Task: estimate the r2SCAN+rVV10 result for C14H8Br2O2 [P21212].
Answer: 4p orbital population per Br atom (occupied states) 5.0 and occupied Br 4p band center relative to the valence band maximum -2.43 eV

Q: What does r2SCAN+rVV10 give for AmS2I2 [P-1]?
A: The 6d orbital population per Am atom (occupied states) is 2.1, the 5f orbital population per Am atom (occupied states) is 6.4, the occupied Am 5f band center relative to the valence band maximum is -0.94 eV, the 3p orbital population per S atom (occupied states) is 4.1, the occupied S 3p band center relative to the valence band maximum is -3.19 eV and the 5p orbital population per I atom (occupied states) is 5.1.

Task: estimate the r2SCAN result for SnIrPa [F-43m].
Answer: 5s orbital population per Sn atom (occupied states) 1.3, occupied Sn 5s band center relative to the valence band maximum -7.42 eV, 5p orbital population per Sn atom (occupied states) 2.6 and occupied Sn 5p band center relative to the valence band maximum -2.55 eV

Task: estimate the r2SCAN result for Sn3AgRh4La2 [P-4m2].
Answer: 4d orbital population per Ag atom (occupied states) 9.8, mean energy of the filled silver 4d states measured from the Fermi level -5.00 eV, 5s orbital population per Sn atom (occupied states) 1.3, mean energy of the filled tin 5s states measured from the Fermi level -7.95 eV, 5p orbital population per Sn atom (occupied states) 2.6 and mean energy of the filled tin 5p states measured from the Fermi level -3.05 eV

Task: estimate the r2SCAN+rVV10 result for C18H21N [P-1].
Answer: 2p orbital population per C atom (occupied states) 2.9, occupied C 2p band center relative to the valence band maximum -3.94 eV, 1s orbital population per H atom (occupied states) 0.7, occupied H 1s band center relative to the valence band maximum -4.42 eV, 2p orbital population per N atom (occupied states) 3.5 and occupied N 2p band center relative to the valence band maximum -2.77 eV

Q: What does r2SCAN give for Ca2Zn3Ga4Sn [P-4m2]?
A: The 5s orbital population per Sn atom (occupied states) is 1.3, the mean energy of the filled tin 5s states measured from the Fermi level is -8.23 eV, the 5p orbital population per Sn atom (occupied states) is 2.9 and the mean energy of the filled tin 5p states measured from the Fermi level is -4.12 eV.

Task: estimate the r2SCAN+rVV10 result for SnPbTe2 [P4/mmm].
Answer: 6s orbital population per Pb atom (occupied states) 1.9, occupied Pb 6s band center relative to the valence band maximum -8.36 eV, 6p orbital population per Pb atom (occupied states) 1.8, 5s orbital population per Sn atom (occupied states) 1.9, occupied Sn 5s band center relative to the valence band maximum -6.67 eV and 5p orbital population per Sn atom (occupied states) 1.9

Q: What does r2SCAN give for Ni3B [I-4]?
A: The 3d orbital population per Ni atom (occupied states) is 8.8, the mean energy of the filled nickel 3d states measured from the Fermi level is -2.19 eV, the 2p orbital population per B atom (occupied states) is 2.8 and the mean energy of the filled boron 2p states measured from the Fermi level is -4.84 eV.

Task: estimate the r2SCAN result for Mo4W2Nb2Ta [C2/m].
Answer: 5d orbital population per Ta atom (occupied states) 3.9, mean energy of the filled tantalum 5d states measured from the Fermi level -2.12 eV, 4d orbital population per Nb atom (occupied states) 4.3, mean energy of the filled niobium 4d states measured from the Fermi level -2.12 eV, 5d orbital population per W atom (occupied states) 4.8 and mean energy of the filled tungsten 5d states measured from the Fermi level -2.59 eV

Q: What does r2SCAN+rVV10 give for C16H15N3O [P21]?
A: The 2p orbital population per N atom (occupied states) is 3.2 and the occupied N 2p band center relative to the valence band maximum is -4.25 eV.

Q: What does r2SCAN+rVV10 give for C9H11NOS [P-1]?
A: The 2p orbital population per N atom (occupied states) is 3.6, the occupied N 2p band center relative to the valence band maximum is -6.15 eV, the 3p orbital population per S atom (occupied states) is 4.4 and the occupied S 3p band center relative to the valence band maximum is -1.35 eV.

Q: What does r2SCAN+rVV10 give for YPbRbO3 [P21/m]?
A: The 4p orbital population per Rb atom (occupied states) is 5.9, the occupied Rb 4p band center relative to the valence band maximum is -10.07 eV, the 6s orbital population per Pb atom (occupied states) is 1.7, the occupied Pb 6s band center relative to the valence band maximum is -5.76 eV, the 6p orbital population per Pb atom (occupied states) is 1.2 and the occupied Pb 6p band center relative to the valence band maximum is -2.33 eV.

Q: What does r2SCAN+U+rVV10 give for MoOF3 [Cm]?
A: The 4d orbital population per Mo atom (occupied states) is 3.3, the occupied Mo 4d band center relative to the valence band maximum is -5.27 eV, the 2p orbital population per O atom (occupied states) is 4.6, the occupied O 2p band center relative to the valence band maximum is -4.56 eV, the 2p orbital population per F atom (occupied states) is 5.5 and the occupied F 2p band center relative to the valence band maximum is -4.53 eV.

Task: estimate the r2SCAN result for Y3Ru4Ge13 [Pm-3n].
Answer: 4d orbital population per Y atom (occupied states) 2.1, mean energy of the filled yttrium 4d states measured from the Fermi level -3.01 eV, 4d orbital population per Ru atom (occupied states) 7.5, mean energy of the filled ruthenium 4d states measured from the Fermi level -2.62 eV, 4s orbital population per Ge atom (occupied states) 1.4 and mean energy of the filled germanium 4s states measured from the Fermi level -8.39 eV

Q: What does r2SCAN give for RuFeYB2 [I-4m2]?
A: The 2p orbital population per B atom (occupied states) is 2.5 and the mean energy of the filled boron 2p states measured from the Fermi level is -3.28 eV.

Task: estimate the r2SCAN result for Sr2Rh4GaGe3 [P-4m2].
Answer: 4s orbital population per Ge atom (occupied states) 1.5, mean energy of the filled germanium 4s states measured from the Fermi level -9.19 eV, 4p orbital population per Ge atom (occupied states) 2.9 and mean energy of the filled germanium 4p states measured from the Fermi level -3.46 eV

Q: What does r2SCAN+U+rVV10 give for MnKRbBr4 [P21/m]?
A: The 4p orbital population per Br atom (occupied states) is 5.7 and the occupied Br 4p band center relative to the valence band maximum is -1.47 eV.

Task: estimate the r2SCAN result for KSrN3H6 [P21/c].
Answer: 3p orbital population per K atom (occupied states) 6.0, occupied K 3p band center relative to the valence band maximum -13.31 eV, 2p orbital population per N atom (occupied states) 4.5, occupied N 2p band center relative to the valence band maximum -2.59 eV, 1s orbital population per H atom (occupied states) 0.4 and occupied H 1s band center relative to the valence band maximum -5.70 eV

Q: What does r2SCAN+rVV10 give for CsUS3 [P63/mmc]?
A: The 5p orbital population per Cs atom (occupied states) is 6.0, the occupied Cs 5p band center relative to the valence band maximum is -7.63 eV, the 6d orbital population per U atom (occupied states) is 2.6, the 5f orbital population per U atom (occupied states) is 2.8, the occupied U 5f band center relative to the valence band maximum is -0.99 eV and the 3p orbital population per S atom (occupied states) is 4.5.

Q: What does r2SCAN give for Sr2ZnSn3 [Pmm2]?
A: The 3d orbital population per Zn atom (occupied states) is 10, the mean energy of the filled zinc 3d states measured from the Fermi level is -7.99 eV, the 5s orbital population per Sn atom (occupied states) is 1.5, the mean energy of the filled tin 5s states measured from the Fermi level is -7.94 eV, the 5p orbital population per Sn atom (occupied states) is 3.5 and the mean energy of the filled tin 5p states measured from the Fermi level is -2.73 eV.

Q: What does r2SCAN give for Ag2Au2Ga [Cmcm]?
A: The 4d orbital population per Ag atom (occupied states) is 9.8, the mean energy of the filled silver 4d states measured from the Fermi level is -4.76 eV, the 5d orbital population per Au atom (occupied states) is 9.7, the mean energy of the filled gold 5d states measured from the Fermi level is -4.65 eV, the 4s orbital population per Ga atom (occupied states) is 1.5 and the mean energy of the filled gallium 4s states measured from the Fermi level is -6.48 eV.

Q: What does r2SCAN+U+rVV10 give for V3Br8 [R-3m]?
A: The 3d orbital population per V atom (occupied states) is 3.6, the mean energy of the filled vanadium 3d states measured from the Fermi level is -2.14 eV, the 4p orbital population per Br atom (occupied states) is 5.4 and the mean energy of the filled bromine 4p states measured from the Fermi level is -3.30 eV.

Q: What does r2SCAN give for Heusler SnMnPd2?
A: The 5p orbital population per Sn atom (occupied states) is 3.0 and the mean energy of the filled tin 5p states measured from the Fermi level is -3.84 eV.

Task: estimate the r2SCAN+rVV10 result for CoCa2 [Pnma].
Answer: 3d orbital population per Co atom (occupied states) 8.0 and mean energy of the filled cobalt 3d states measured from the Fermi level -2.17 eV